At the AMSET without the carriers' screening of phonons (r2SCAN's bands fitted to HSE06's, with spin-orbit coupling) level, BeCdS2 in I-42d, #122 shows an AMSET-calculated hole mobility μh at 600 K of 7 cm²/(V s), an AMSET power factor S²σ at optimal hole doping at 600 K of 11.0 μW/(cm K²), a p-type Seebeck coefficient S (10¹⁹ cm⁻³, 600 K, AMSET) of 465 uV/K, a ZT_max (p-type, T = 600 K, κph assumed) of 0.44, an AMSET-calculated p-type mobility at 600 K along the axis with the second-highest mobility of 7 cm²/(V s) and a 1/τ_POP (holes, pure crystal, 600 K) of 246.7 per ps.